BaReH9 (space group Cmcm) by DFT-r2SCAN => heat capacity at constant volume (50 K) 35 J/(mol K), heat capacity at constant volume (100 K) 56 J/(mol K), heat capacity at constant volume (200 K) 84 J/(mol K), heat capacity at constant volume (298 K) 111 J/(mol K), heat capacity at constant volume (600 K) 177 J/(mol K), heat capacity at constant volume (1000 K) 223 J/(mol K)
Sr2FeO3S (space group P4/nmm) by DFT-r2SCAN => E_above_hull 155 meV per atom, cohesion energy 5.07 eV atom⁻¹, N(EF) 0.11 per eV per atom, unrenormalised electronic heat capacity coefficient 1.89 mJ/(mol K²), ρ_calc 4.85 g/cm³
Cs4KLiFe2F12 (space group R-3m) by r2SCAN+U => heat capacity at constant volume (50 K) 158 J/(mol K), heat capacity at constant volume (100 K) 278 J/(mol K), heat capacity at constant volume (200 K) 396 J/(mol K), heat capacity at constant volume (298 K) 444 J/(mol K), heat capacity at constant volume (600 K) 484 J/(mol K), heat capacity at constant volume (1000 K) 494 J/(mol K)
BaLa2Ta2N6 (space group I4/mmm) by DFT-r2SCAN => heat capacity at constant volume (50 K) 58 J/(mol K), heat capacity at constant volume (100 K) 121 J/(mol K), heat capacity at constant volume (200 K) 189 J/(mol K), heat capacity at constant volume (298 K) 223 J/(mol K), heat capacity at constant volume (600 K) 257 J/(mol K), heat capacity at constant volume (1000 K) 268 J/(mol K)
La50Ti50 metallic glass by DFT-r2SCAN (remark: a learned potential made the glass; the alloy has partly unmixed) => phonon contribution to the entropy at room temperature 5.33 k_B per atom, zero point energy EZP 22.3 meV per atom
Ti3Pt4Si4 (space group Immm) by DFT-r2SCAN => E_above_hull 99 meV per atom, cohesion energy 5.94 eV atom⁻¹, N(EF) 0.49 per eV per atom, unrenormalised electronic heat capacity coefficient 12.6 mJ/(mol K²), ρ_calc 10.3 g/cm³, formation energy per atom including spin-orbit coupling -0.889 eV atom⁻¹
Y3Ga4Al7 (space group C2/m) by DFT-r2SCAN => E_above_hull 12 meV per atom, cohesion energy 3.94 eV atom⁻¹, N(EF) 0.28 per eV per atom, unrenormalised electronic heat capacity coefficient 9.2 mJ/(mol K²), ρ_calc 4.65 g/cm³
SrAg6Sn6 (space group Immm) by DFT-r2SCAN => E_above_hull 71 meV per atom, cohesion energy 3.04 eV atom⁻¹, N(EF) 0.31 per eV per atom, unrenormalised electronic heat capacity coefficient 9.6 mJ/(mol K²), ρ_calc 8.18 g/cm³, formation energy per atom including spin-orbit coupling -0.072 eV atom⁻¹